TiSi5N8 in #166 was studied in GFN1-xTB (tight binding), where its volume of the unit cell (hexagonal axes) equals 375.2 Å³ and its number of formula units Z equals 3.
Within DFT-LDA, Janus SnSSe in P3m1 is found to have a volume of the unit cell (3 atoms) of 69.73 Å³.
LiAsTe2 in #166 was studied in HSE06+D3, where its volume of the unit cell (hexagonal axes) equals 280.6 Å³, its number of formula units Z equals 3 and its volume per atom equals 23.38 Å³.
Within r²SCAN, VMnRuIr in #216 is found to have a volume of the unit cell (16 atoms) of 218.7 Å³.
Within r²SCAN, Co3Ni12Ga in #229 is found to have a volume of the unit cell of 343.4 Å³ and a number of atoms in the cell of 32.
In2GaAlAs4 in #8 was studied in MACE-MPA-0 (machine-learned potential), where its volume of the unit cell equals 423.6 Å³, its number of formula units Z equals 2 and its volume per atom equals 26.47 Å³.
Within r²SCAN, mcbirneyite (Cu3V2O8) is found to have a volume of the unit cell of 155.3 Å³ and a number of atoms in the cell of 13.
Within MACE-MPA-0 (machine-learned potential), K2CdZrO4 in #82 (remark: doubtful: it relaxed to a cell whose proportions differ from the given one's by over 8%) is found to have a volume of the unit cell of 319.0 Å³ and a number of atoms in the cell of 16.
CsCdBS3 in #39 was studied in r²SCAN, where its volume of the unit cell (Z = 4) equals 679.0 Å³.
Within HSE, RbF2 in #139 is found to have a volume of the unit cell (Z = 2) of 118.0 Å³ and a volume per atom of 19.67 Å³.
Within r²SCAN, Y3Co7Ga2 in R-3m is found to have a volume of the unit cell (hexagonal axes, 36 atoms) of 545.0 Å³.
Rh2Co5 in #166 was studied in SevenNet-l3i5 (machine-learned potential), where its volume of the unit cell (hexagonal axes, Z = 3) equals 249.3 Å³ and its volume per atom equals 11.87 Å³.
Si3BN5 in #174 was studied in r²SCAN, where its volume of the unit cell (Z = 3) equals 260.3 Å³.
Within MACE-MPA-0 (machine-learned potential), PbSnZr2O6 in #123 is found to have a volume of the unit cell (Z = 1) of 147.8 Å³.
Within rigid-ion Morse (force field), ZrGeO4 in Cmmm is found to have a volume of the unit cell of 132.7 Å³ and a number of formula units Z of 2.
PbHg2S3 in Cc was studied in HSE (remark: doubtful: it relaxed to a cell whose proportions differ from the given one's by over 8%), where its volume of the unit cell (24 atoms) equals 681.7 Å³.
Within GGA-PBE, LiAl2C2 in #164 is found to have a volume of the unit cell (5 atoms) of 56.00 Å³.
Sr3PtGa3 in C2/m was studied in r²SCAN, where its volume of the unit cell (Z = 4) equals 766.6 Å³ and its volume per atom equals 27.38 Å³.
Within r2SCANh, Mg8Cd3ZnS12 in #1 is found to have a volume of the unit cell (24 atoms) of 551.0 Å³ and a volume per atom of 22.96 Å³.
zircon-type HoPO4 was studied in SCAN, where its volume of the unit cell equals 279.4 Å³ and its number of formula units Z equals 4.
Within HISS+SOC, ordered Ga0.5Al1.5NAs in #156 is found to have a volume of the unit cell of 128.1 Å³, a number of atoms in the cell of 8 and a volume per atom of 16.01 Å³.
CaRu2Ge2 in #139 was studied in GGA-PBEsol, where its volume of the unit cell equals 177.3 Å³ and its number of atoms in the cell equals 10.
Within GGA-PBEsol, Mg2Y3Al in #164 is found to have a volume of the unit cell (Z = 1) of 150.0 Å³.
TaTi3Si3Ge in #6 was studied in GGA-PBE, where its volume of the unit cell (8 atoms) equals 123.5 Å³ and its volume per atom equals 15.44 Å³.